## rhombohedral PaSc3Ru3 [R3m]
r2SCAN results
energy above the convex hull: 0.0 meV/atom
cohesive energy of the solid: 5.95 eV per atom
total density of states (TDOS) at E_F: 0.41 per eV per atom
Sommerfeld constant without mass enhancement: 6.72 mJ/(mol K²)
ρ: 8.32 g/cm³
formation energy with SOC: -0.619 eV per atom